CHGNet 0.3.0 (machine-learned potential) predicts that beta-disodium disulfide has a unit cell volume (8 atoms) of 185.0 Å³ and a volume per atom of 23.12 Å³. r2SCAN+rVV10 predicts that SnPd3O5 (space group Pmmm, no. 47) has a unit cell volume of 115.2 Å³ and a number of formula units Z of 1. rev-vdW-DF2 predicts that LiGa(CN2)2 (space group C222) has a unit cell volume (16 atoms) of 206.6 Å³. TM gives ZnGeN2 (space group R-3m) a unit cell volume (hexagonal axes) of 158.4 Å³ and a number of formula units Z of 3. PBEsol gives V2InO6 (space group C2/m) a unit cell volume (18 atoms) of 204.0 Å³ and a volume per atom of 11.33 Å³. PBEsol predicts that Zn2GdSiGe (space group P4/mmm, no. 123) has a unit cell volume of 176.9 Å³, a number of formula units Z of 2 and a volume per atom of 17.69 Å³. r2SCAN+SOC gives CuRh2W (space group I4/mmm, no. 139) a unit cell volume of 109.1 Å³ and a number of formula units Z of 2. r2SCAN+rVV10 gives CdHgSe2 (space group R3m, no. 160) a unit cell volume (hexagonal axes) of 344.3 Å³ and a number of formula units Z of 3. PBEsol+U gives CdZnGa4O8 (space group F-43m) a unit cell volume of 610.4 Å³ and a number of atoms in the cell of 56. r²SCAN predicts that AlNb4C2 (space group P6_3/mmc, no. 194) has a unit cell volume (Z = 2) of 201.0 Å³. r²SCAN gives RuPbF6 (space group P-1, no. 2) a unit cell volume (Z = 1) of 124.0 Å³ and a volume per atom of 15.50 Å³. r²SCAN gives CoPtFe3Mn3 (space group P4mm, no. 99) a unit cell volume (8 atoms) of 107.6 Å³. PBE predicts that SnZnCs6S6 (space group Cm, no. 8) has a unit cell volume (28 atoms) of 1059 Å³ and a volume per atom of 37.82 Å³. HSE06 gives Bi2LuLi3 (space group P-3m1, no. 164) a unit cell volume (6 atoms) of 132.1 Å³. PET-OMat-S (machine-learned potential) predicts that Mn3CdTe4 (space group P-3m1, no. 164) (remark: not the ground state) has a unit cell volume of 198.6 Å³ and a number of atoms in the cell of 8. revPBE+D3 predicts that Mo10Ag6O33 (space group P-1, no. 2) (remark: D3 may have made this false) has a unit cell volume (Z = 1) of 671.3 Å³. r²SCAN gives CdNaRbTe2 (space group I-4m2, no. 119) a unit cell volume (10 atoms) of 351.2 Å³ and a volume per atom of 35.12 Å³. r²SCAN predicts that Ni2LaGe2 (space group I4/mmm, no. 139) has a unit cell volume of 173.2 Å³, a number of formula units Z of 2 and a volume per atom of 17.32 Å³. PBEsol predicts that half-Heusler BiCoZr has a unit cell volume of 231.5 Å³ and a number of atoms in the cell of 12. HSE06 gives HgCu2SiS4 (space group I-42m, no. 121) a unit cell volume (Z = 2) of 312.2 Å³. r2SCAN+rVV10 gives AgSbBr4 (space group P2/c) a unit cell volume of 367.6 Å³ and a number of atoms in the cell of 12. r2SCAN+rVV10 gives CeCdP2O8 (space group I-4m2, no. 119) a unit cell volume of 290.9 Å³, a number of formula units Z of 2 and a volume per atom of 12.12 Å³. r2SCAN+D3(BJ) predicts that C8H9NSe (space group P-1, no. 2) has a unit cell volume (38 atoms) of 390.4 Å³ and a volume per atom of 10.27 Å³. r²SCAN predicts that Al5Cu2PtNi2 (space group R-3m, no. 166) has a unit cell volume (hexagonal axes) of 383.4 Å³ and a number of atoms in the cell of 30.